W3MoGe2Si6 (C2/m), As substituting for Si (next to 3 Mo, 5 Si and 2 W), 1 in 18 by r²SCAN => density of states within about 0.4 eV of the Fermi level 0.150 states/eV per atom
Ga6CoBa (P4/mmm, No. 123), Cu substituting for Co, substitution level 1/4 by r²SCAN => density of states within about 0.4 eV of the Fermi level 0.429 states/eV per atom
CoMnN2 (P-4m2, No. 115), SL with (m, n) = (4, 4) by vdW-DF3-opt2 => density of states within about 0.4 eV of the Fermi level 0.781 states/eV per atom
YAgCuIn (Imm2) by r²SCAN => density of states within about 0.4 eV of the Fermi level 0.341 states/eV per atom